Simulation summary

r²SCAN predicts that ScRuPdAl in P4mm, no. 99 has a nearest-neighbour Ru–Al distance of 2.60 angstrom, a nearest-neighbour Pd–Al distance of 2.70 angstrom and a nearest-neighbour Sc–Ru distance of 2.73 angstrom.
r²SCAN predicts that Ti4Fe2In5 in P2/m, no. 10 has an elastic modulus c44 of 58.9 GPa, an elastic modulus c55 of 52.9 GPa, an elastic modulus c66 of 63.5 GPa, an elastic modulus c15 of -15.9 GPa, an elastic modulus c25 of 8.4 GPa and an elastic modulus c35 of 6.4 GPa.
phonons alone in r2SCAN, at 300 K predicts that Sc3As2Te in P-3m1, no. 164 has a mean free path of conduction electrons at 300 K with the r2SCAN meta-GGA of 14.0 nm.
derived from diffusion Monte Carlo on cohesion (with LDA's fixed nodes) and from the RPA on formation and cohesion (on r2SCAN's orbitals) predicts that pyrite-type MgSe2 has a RPA underestimation of the cohesive energy of 0.14 eV atom⁻¹.
r²SCAN gives V7Mo in R-3m, no. 166 (remark: metallic, and in good metals electrons carry most of the heat) a B/G of 5.49, a longitudinal sound velocity of 5.47 km/s, a speed of sound (transverse waves) of 2.09 km/s, an average speed of sound of 2.37 km/s, a Debye temperature T_D of 296 K and a minimum lattice thermal conductivity of 0.94 W m⁻¹ K⁻¹.
PBEsol predicts that a neutral Be vacancy in zinc-blende BePo in F-43m (32-atom cell) has a calculated widest band gap in the vicinity of the Fermi level of 1.355 eV and a calculated HOMO-LUMO gap of 0.000 eV.
Experimentally, KPb2Br5 (monoclinic, P21/c) has a band gap of 4.12 eV. r²SCAN gives KPb2Br5 in I4/mcm a r2SCAN band gap without spin-orbit coupling of 3.34 eV.
r2SCAN+rVV10 predicts that PbInBr2Cl in Cmcm, no. 63 has an average Pb Bader charge of 1.24 e, an average In Bader charge of 0.78 e, an average Br Bader charge of -0.65 e and an average Cl Bader charge of -0.71 e.
r²SCAN predicts that TaFe4Sn in F-43m has a DOS(E_F) (with SOC) of 0.26 per eV per atom.
PBEsol+SOC predicts that rock-salt UBi has a magnetic moment per atom of 1.14 Bohr magnetons per atom.
r2SCAN with HSE06 band edges gives a-HfO2 with a largely disordered MgRu overlayer, with 7 interfacial O atoms per nm² (remark: a learned potential made the glass; doubtful) a Schottky barrier height for holes of 4.081 eV.
r2SCAN, with independent particles predicts that LaHf2Ir2 in I4/mmm, no. 139 has an extinction coefficient k of the film at 193 nm of 2.22, a refractive index n of the film at 193 nm of 1.45 and a film thickness required to reach an optical density of 3 at 193 nm of 49 nm.
r²SCAN predicts that K3NdSi2O7 in P6_3/mcm, no. 193 has a hole effective mass m_h* in the (001) plane of 1.8 m₀ and a hole effective mass along the c axis of 15 m₀.
MACE-MPA-0 (machine-learned potential) predicts that WRh2 in I4/mmm, no. 139 has a wavenumber of the lowest-lying optical phonon at the Brillouin zone centre (negative if imaginary) of 118.2 1/cm.
HSE06 gives a lithium atom occupying a strontium lattice site in K2NiF4-type Sr2SnO4 in I4/mmm, no. 139 (remark: further charges may be stable) a transition level ε(+/-) measured from the VBM of 0.92 eV and a transition level ε(+/-) measured down from the CBM of 3.59 eV.
r2SCAN + SOC gives La2FeRuAs2O2 in P-4m2, no. 115 a MAE density of -0.38 MJ/m³ and a MCA energy of -0.35 meV per magnetic atom.
rVV10 gives In3GaSb4Se4 in Cm a formation enthalpy of -0.29 eV atom⁻¹.
r2SCAN+U+rVV10 predicts that Co3TeO8 in C2/c has a Curie temperature (Tc) of 25 K, a mean-field ordering temperature of 77 K, a Weiss temperature of 77 K and a bandwidth of the spin-wave dispersion of 77 meV.
r²SCAN predicts that GaAl3BN5 in Cm, no. 8 has an average electron effective mass of 0.39 m₀.
r²SCAN gives a neutral missing titanium atom in tetragonal Mg2TiO4 (under titanium-rich conditions) a formation enthalpy of 14.93 eV.
r2SCAN+rVV10 with HSE06 band edges gives Cl on O's site in PrOBr in P4/nmm (remark: further charges may be stable) a ZPL for capture of a valence-band hole (initial charge state 0) of 5.08 eV.
r2SCAN+rVV10 predicts that ordered Ga0.5Al0.5Te in P-6m2, no. 187 (at a temperature of 300 K) has a cubic anharmonic force as a percentage of the harmonic force at classical thermal displacements of 18, a four-phonon scattering as a percentage of all scattering of heat-carrying phonons of 13 and a 100 × κ_C/(κ_P + κ_C) of 0.00.
PBEsol gives BaLuO6I in P312 (remark: without LO-TO splitting) a highest optical phonon frequency at Γ of 668 1/cm.
r²SCAN gives CrPd6Au5 in Immm, no. 71 a Cr 3d contribution to N(E_F) in states per eV per Cr atom of 1.80, a Pd 4d contribution to N(E_F) in states per eV per Pd atom of 0.73 and an Au 5d contribution to N(E_F) in states per eV per Au atom of 0.16.